DFT results

| crystal | space group | case | theory | cleavage energy Ecl [J/m2] |
|---|---|---|---|---|
| TaNbAgS4 | P3m1 | sheet, 1 layer | rVV10 | 0.48 |
| CoTeBr | Pmmn | sheet, 1 layer | rVV10 | 0.40 |